Computed values

r2SCAN+rVV10 predicts that RaSnF₄ (space group P4/nmm) has a principal component of the electric field gradient at the radium site of 0.96 ×10²¹ V/m², a Ra quadrupolar asymmetry parameter ηQ of 0.00, a principal component of the electric field gradient at the tin site of -25.0 ×10²¹ V/m² and a Sn quadrupolar asymmetry parameter ηQ of 0.00. HISS gives ScCu₂Zn (space group Fm3̄m) a D(E) averaged from about 0.2 eV below to about 0.2 eV above EF of 0.461 states/eV per atom and a Fermi velocity averaged over the Fermi surface of 6.510 10⁵ m/s.